First-principles data

Within r²SCAN, harmonic, at constant volume, LaCo2Al9 [P6/mmm] is found to have a harmonic vibrational heat capacity at 298 K calculated with r2SCAN of 263 J/(mol K).
Fr2CsH3 [P-3m1] (element: H) was studied in r²SCAN, harmonic, at constant volume, where its harmonic vibrational heat capacity at 298 K calculated with r2SCAN equals 124.8 J/(mol K).